At the r²SCAN level, monoclinic NbPd4In in C2/m shows a reflectance (450 nm) of 58 %, a reflectance (550 nm) of 56 %, a reflectance (633 nm) of 56 % and a reflectance (650 nm) of 57 %.